Sr2AsF (space group Pmmn) was studied in r2SCAN, where its cell volume (8 atoms) equals 228.4 Å³ and its volume per atom equals 28.55 Å³.